HSE06 gives Sr2Ru3O8 [C2/m] a theoretical minimum direct band gap of 1.94 eV. HSE06 gives C6H6MnN4S2 [P21/c, no. 14] a theoretical minimum direct band gap of 4.47 eV. HSE06 predicts that potassium hexachlorotungstate(V) (KWCl6) [C2/c, no. 15] has a theoretical minimum direct band gap of 1.39 eV. HSE06 gives Pu2YK3O9 [P-3m1, no. 164] a theoretical minimum direct band gap of 2.83 eV. PBE0 gives olivine-type Mg2GeSe4 a theoretical minimum direct band gap of 3.30 eV. In the lab, it shows a band gap of 2.02 eV (orthorhombic, single crystal). HSE06 gives Be2PbRb2F8 [R-3m, no. 166] a theoretical minimum direct band gap of 7.24 eV, a theoretical band gap in the presence of spin-orbit coupling of 6.46 eV and a theoretical min. direct gap (incl. SOC) of 6.53 eV. HSE06 gives CoCu2YSr2O7 [Fmmm, no. 69] a theoretical minimum direct band gap of 2.94 eV. HSE06 predicts that Bi2GaLiCs2 [Ibam, no. 72] has a theoretical minimum direct band gap of 0.88 eV, a theoretical band gap in the presence of spin-orbit coupling of 0.17 eV and a theoretical min. direct gap (incl. SOC) of 0.27 eV.